Compound & Space group & System & Theory & Remark & Minimum first-shell coordination distance d$_{min}$ of Ga [Å] & Maximum first-shell bond length around gallium [Å] \\
\hline
Ga$_{3}$AgSc$_{2}$ & Pmm2 & at 8 GPa & r2SCAN & doubtful: two programs disagree under PBEsol & 2.461 & 2.507 \\